Simulation summary

At the r²SCAN+rVV10 level, Cs2TiIBr5 (space group I4mm) shows a cell volume V (Z = 2) of 627.3 Å³.

At the GGA-PBE level, Ga5AlN4P2 (space group Cm) shows a cell volume V (24 atoms) of 342.2 Å³.

At the PBE+D3(BJ) level, InGa7Se8 (space group P3m1) shows a cell volume V of 400.1 Å³ and a number of formula units Z of 1.

According to GGA-PBE, SmLuO3 (space group Pnma) has a cell volume V of 285.2 Å³ and a number of atoms in the cell of 20.

According to r²SCAN+U+rVV10, Ta2MoO7 (space group P21/c) has a cell volume V of 468.8 Å³ and a number of formula units Z of 4.

According to MACE-MPA-0 (machine-learned potential), ZrTi2HfN4 (space group P4mm) has a cell volume V of 87.44 Å³ and a number of atoms in the cell of 8.

According to r²SCAN, TiTaCo3Ni (space group R3m) (remark: doubtful) has a cell volume V (hexagonal axes, Z = 3) of 226.6 Å³.

At the MS-PBEl level, CoPtRh3Al3 (space group P4mm) shows a cell volume V (Z = 1) of 104.9 Å³ and a volume per atom of 13.11 Å³.

At the r²SCAN+U level, BaYbCo4O7 (space group Cc) shows a cell volume V (Z = 4) of 698.4 Å³ and a volume per atom of 13.43 Å³.

At the r²SCAN level, MgCd2Hg2O5 (space group C2/m) shows a cell volume V of 261.7 Å³ and a number of formula units Z of 2.

At the GGA-PBEsol level, LuReNiAl (space group F-43m) shows a cell volume V (16 atoms) of 246.4 Å³ and a volume per atom of 15.40 Å³.

According to GGA-PBEsol, ZrSi3C2Ge2 (space group Pmm2) has a cell volume V (8 atoms) of 127.4 Å³.

At the GGA-PBEsol level, CsRbMgFeH6 (space group P3m1) shows a cell volume V of 153.6 Å³, a number of formula units Z of 1 and a volume per atom of 15.36 Å³.

At the r²SCAN+rVV10 level, AlSbO3 (space group Pcca) shows a cell volume V (Z = 4) of 252.2 Å³ and a volume per atom of 12.61 Å³.

According to GGA-PBEsol, In3Cu5O4 (space group Cm) has a cell volume V (24 atoms) of 371.8 Å³ and a volume per atom of 15.49 Å³.

At the r²SCAN level, Y2Ni8Be9 (space group R-3m) shows a cell volume V (hexagonal axes) of 617.9 Å³, a number of atoms in the cell of 57 and a volume per atom of 10.84 Å³.

At the HSE06+D3 level, dysprosium sesquiselenide (Dy2Se3) (space group Pnma) shows a cell volume V (Z = 4) of 461.0 Å³.

According to GGA-PBE, TiVF6Cl2 (space group Fm-3m) has a cell volume V (40 atoms) of 525.5 Å³.

At the r²SCAN level, TlTi2CO2 (space group P6_3/mmc) shows a cell volume V (Z = 2) of 153.8 Å³.

According to r²SCAN, YFeGa (space group P4/nmm) has a cell volume V of 112.8 Å³ and a number of atoms in the cell of 6.

At the r²SCAN+rVV10 level, K2Ni(CN)2 (space group P42/mnm) shows a cell volume V of 300.7 Å³, a number of formula units Z of 2 and a volume per atom of 21.48 Å³.

At the GGA-PBE level, Cu2Ag5In3 (space group Pm) shows a cell volume V (Z = 1) of 192.1 Å³.

At the r²SCAN+rVV10 level, Cs2Te (space group Fm-3m) shows a cell volume V of 695.5 Å³ and a number of atoms in the cell of 12.

At the SevenNet-0 (machine-learned potential) level, RbWCl6 (space group R-3m) (remark: doubtful: it relaxed to a cell whose proportions differ from the given one's by over 8%) shows a cell volume V (hexagonal axes) of 775.6 Å³ and a number of formula units Z of 3.